{"compound": "Ca2Sn", "space_group": "Pnma", "system": "Ca_i, in the growth that favours it most", "method": "r²SCAN with HSE06 band edges", "remark": "further charges may be stable", "defect formation energy at mid-gap [eV]": 2.10}
{"compound": "SrTeSe2", "space_group": "Pm", "system": "V_Sr, site 1a at 0 0 0, in the growth that favours it most", "method": "r²SCAN+rVV10 with HSE06 band edges", "remark": "further charges may be stable", "defect formation energy at mid-gap [eV]": 0.61}
{"compound": "LaBi3Se6", "space_group": "P2_1/m", "system": "H_i, in the growth that favours it most", "method": "r²SCAN+rVV10 with HSE06 band edges", "defect formation energy at mid-gap [eV]": 1.38}
{"compound": "WMoTe2Se2", "space_group": "P-6m2", "system": "Se vacancy, in the growth that favours it most", "method": "r²SCAN+rVV10 with HSE06 band edges", "remark": "further charges may be stable", "defect formation energy at mid-gap [eV]": 2.85}
{"compound": "Ag2GaAlSe4", "space_group": "I-4", "system": "V_Ag, site 2c at 0 0.5 0.25, in the growth that favours it most", "method": "r²SCAN+rVV10 with HSE06 band edges", "defect formation energy at mid-gap [eV]": -0.06}
{"compound": "spinel Er2MgSe4", "system": "Cr_Mg, in the growth that favours it most", "method": "r²SCAN+rVV10 with HSE06 band edges", "defect formation energy at mid-gap [eV]": 0.92}
{"compound": "Ba2BiSbO6", "space_group": "R-3", "system": "Bi vacancy, in the growth that favours it most", "method": "r²SCAN with HSE06 band edges", "remark": "further charges may be stable", "defect formation energy at mid-gap [eV]": -0.49}
{"compound": "zinc-blende GeSi", "system": "W_Si, in the growth that favours it most", "method": "r²SCAN with HSE06 band edges", "remark": "further charges may be stable", "defect formation energy at mid-gap [eV]": 4.55}
{"compound": "SbAs3Se6", "space_group": "P2_1/m", "system": "Se_As, site 2e at 0.36 0.25 0.95, in the growth that favours it most", "method": "r²SCAN+rVV10 with HSE06 band edges", "remark": "further charges may be stable", "defect formation energy at mid-gap [eV]": 0.80}
{"compound": "Mg3TeSe2", "space_group": "Cc", "system": "Br on Se's site, site 4a at 0.39 0.25 0.63, in the growth that favours it most", "method": "r²SCAN+rVV10 with HSE06 band edges", "defect formation energy at mid-gap [eV]": -0.08}
{"compound": "half-Heusler HfCoSb", "space_group": "F-43m", "system": "O on Sb's site, in the growth that favours it most", "method": "r²SCAN with HSE06 band edges", "remark": "further charges may be stable", "defect formation energy at mid-gap [eV]": 6.02}
{"compound": "GeSb2Te4", "space_group": "R3m", "system": "Sb_i, in the growth that favours it most", "method": "r²SCAN+rVV10 with HSE06 band edges", "remark": "further charges may be stable", "defect formation energy at mid-gap [eV]": 1.64}
{"compound": "Si2Se", "space_group": "Cmcm", "system": "Cl_Se, in the growth that favours it most", "method": "r²SCAN+rVV10 with HSE06 band edges", "defect formation energy at mid-gap [eV]": 1.50}
{"compound": "Bi4Se3S3", "space_group": "Pmc2_1", "system": "Sn_Bi, site 2a at 0 0.09 0, in the growth that favours it most", "method": "r²SCAN+rVV10 with HSE06 band edges", "remark": "further charges may be stable", "defect formation energy at mid-gap [eV]": 0.54}
{"compound": "InGaAlSb3", "space_group": "Imm2", "system": "C on Sb's site, site 2b at 0 0.5 0.59, in the growth that favours it most", "method": "r²SCAN+rVV10 with HSE06 band edges", "defect formation energy at mid-gap [eV]": 2.29}
{"compound": "CaGa2As2", "space_group": "P6_3/mmc", "system": "H_i, in the growth that favours it most", "method": "r²SCAN with HSE06 band edges", "defect formation energy at mid-gap [eV]": 1.42}
{"compound": "LiBa2ReN4", "space_group": "P2_1/m", "system": "Tb_Li, in the growth that favours it most", "method": "r²SCAN with HSE06 band edges", "remark": "further charges may be stable", "defect formation energy at mid-gap [eV]": -0.08}
{"compound": "AgCu2PS4", "space_group": "Pmn2_1", "system": "Cu_i, in the growth that favours it most", "method": "r²SCAN with HSE06 band edges", "remark": "further charges may be stable", "defect formation energy at mid-gap [eV]": 1.73}
{"compound": "Al2O3", "space_group": "Pna2_1", "system": "Cl_O, site 4a at 0.02 0.17 0.14, in the growth that favours it most", "method": "r²SCAN with HSE06 band edges", "defect formation energy at mid-gap [eV]": 1.64}
{"compound": "Sr(SCN)2", "space_group": "C2/c", "system": "Cl_S, in equilibrium with the phases into which the crystal would decompose", "method": "r²SCAN with HSE06 band edges", "defect formation energy at mid-gap [eV]": 1.79}
{"compound": "Cu2GaAlSe4", "space_group": "I-42m", "system": "H_i, in the growth that favours it most", "method": "r²SCAN with HSE06 band edges", "defect formation energy at mid-gap [eV]": 1.92}
{"compound": "lonsdaleite Si", "system": "As_Si, in the growth that favours it most", "method": "r²SCAN with HSE06 band edges", "defect formation energy at mid-gap [eV]": 0.52}
{"compound": "AgScP2Se6", "space_group": "P-31c", "system": "I_Se, in the growth that favours it most", "method": "r²SCAN+rVV10 with HSE06 band edges", "remark": "further charges may be stable", "defect formation energy at mid-gap [eV]": 1.87}
{"compound": "LaCuHf2N4", "space_group": "Cmcm", "system": "V_Hf, in equilibrium with the phases into which the crystal would decompose", "method": "r²SCAN with HSE06 band edges", "defect formation energy at mid-gap [eV]": 3.62}